DFT results

Calculations on Ti3Al7 [C2/m, monoclinic] with r2SCAN yield a volume of the unit cell of 313.3 Å³, a number of formula units Z of 2 and a volume per atom of 15.67 Å³.
With TM, we obtain for TlPSSe2 [Immm, orthorhombic] a unit cell volume of 514.6 Å³ and a number of formula units Z of 4.
With PBEsol, we obtain for cadmium telluride a cell volume V (8 atoms) of 273.3 Å³ and a volume per atom of 34.16 Å³.
With PBEsol, we obtain for TaPd2In [P4/mmm, tetragonal] a unit cell volume of 65.84 Å³, a number of atoms in the cell of 4 and a volume per atom of 16.46 Å³.
Calculations on WFeSi [F-43m, cubic] with r2SCAN yield a unit cell volume (12 atoms) of 167.4 Å³.
Calculations on Mg2AlCr3O6(CO3)2 [R3] with r2SCAN yield a unit-cell volume (hexagonal axes, 60 atoms) of 576.6 Å³ and a volume per atom of 9.610 Å³.
With r2SCAN, we obtain for InAl3As3P [Cm, monoclinic] a cell volume V of 375.6 Å³, a number of atoms in the cell of 16 and a volume per atom of 23.48 Å³.
With PBE, we obtain for molybdenum a unit cell volume (2 atoms) of 31.55 Å³.
Calculations on In3ScO6 [R-3, rhombohedral] with r2SCAN yield a volume of the conventional unit cell (hexagonal axes, 60 atoms) of 775.4 Å³ and a volume per atom of 12.92 Å³.
With r2SCAN, we obtain for B2 ZnAu [Pm-3m] a volume of the unit cell of 31.27 Å³ and a number of atoms in the cell of 2.
With PBEsol, we obtain for Sr2ZnP2 [I4/mmm, tetragonal] a unit cell volume (Z = 2) of 286.9 Å³.
With PET-OMat-S (machine-learned potential), we obtain for Sr3FeNb2O9 [P-3m1, trigonal] a volume of the conventional unit cell (Z = 1) of 198.0 Å³.